Computed values

At the r²SCAN with HSE06 band edges level, a Ba interstitial in orthorhombic BaAgP3O9 [#19] (growth conditions most conducive to defect formation) (remark: further charges may be stable) shows a defect formation energy at mid-gap of 4.75 eV.
At the HSE06 hybrid DFT level, Nb on the Ni site in CuAu-type NiPt (1-in-16 replacement) (remark: doubtful: the run may have ended in a false, metastable or unconverged electronic or spin state) shows a N(E) within ~0.4 eV of E_F of 0.344 states/eV per atom, a spin polarisation near the Fermi level of -34.04 %, a total spin moment m_s of the cell of 21.8 μB and a largest local spin magnetic moment μ_spin of 1.288 μB.
At the r2SCAN meta-GGA level, KLuP2O7 [P21/c] (at 300 K) shows a size of cubic forces relative to harmonic forces in per cent for classical thermal motion of 13.
At the r²SCAN+rVV10 with HSE06 band edges level, Br on the Se site in tetragonal bismuth aluminum selenide BiAl2Se4 [#126] shows a ZPL (h⁺ capture at q = 0) of 2.16 eV, a Franck–Condon relaxation energy on hole trapping by the 0 charge state of 0.74 eV, an avg. phonon energy (h⁺ capture at q = 0) of 19 meV, a Huang–Rhys factor (lower bound) for hole capture in the 0 charge state of 38.2, a classical barrier height E_b for nonradiative h⁺ capture at q = 0 of 0.68 eV and a vertical emission energy for radiative hole capture by the 0 state of 1.42 eV.
According to r2SCAN meta-GGA, SrRhF6 [R-3] has a VB effective density of states at 300 K of 6.7e+20 per cm³, a ΔE to next VB (same spin) of 0.03 eV and an energy offset to the valence-band maximum of the other spin channel of 0.28 eV.
At the r2SCAN meta-GGA level, tetragonal intermetallic ScPd2Cu [#123] shows an EFG asymmetry parameter η at the Cu site of 0.00, a magnitude of e²qQ/h at the Cu site of 14.4 MHz and a Cu NQR frequency ν_NQR (highest line) of 7.22 MHz.
According to r²SCAN+rVV10, cubic Al (110) with a cubic La2Zr2O7 (110) overlayer (remark: an idealized interface; this method failed its lab check) has an inverse interfacial capacitance density at fixed ionic positions of 1.1 m²/F and a frozen-ion interfacial contribution to the equivalent oxide thickness of 0.4 angstrom.
According to r²SCAN+U, cubic SrNiO3 has a G of 68.8 GPa, a modulus of elasticity of 177 GPa, a Poisson coefficient of 0.29, a mass per unit volume of 5.73 g cm⁻³, an inverse volume compressibility of 139 GPa and a universal anisotropy of 0.16.
According to r2SCAN meta-GGA, a neutral C vacancy defect in tetragonal titanium tungsten carbide Ti4WC5 [#87] has a vacancy-induced change in total magnetic moment of 0.00 μB.
According to HSE06 hybrid DFT, tetragonal lithium barium titanium oxide Li2BaTiO4 [#121] has a min. optical phonon freq. at Γ (imag. as negative) of 139.7 cm-1.
According to r2SCAN meta-GGA, triclinic gadolinium hafnium oxide Gd4Hf3O12 [#2] (at a temperature of 300 K) has an a-axis lattice thermal conductivity of 6.9 W/m·K, a b-direction phonon thermal conductivity k_ph of 7.5 W/m·K and a LTC along the c-axis of 5.7 W/m·K.
According to r2SCAN meta-GGA, monoclinic sodium thallium indium sulfide Na2TlInS4 [#10] has a distance to the convex hull of 6 meV/atom, a cohesive energy per atom of 3.20 eV atom⁻¹, a mass per unit volume of 4.74 g cm⁻³ and a formation energy with SOC of -0.885 eV atom⁻¹.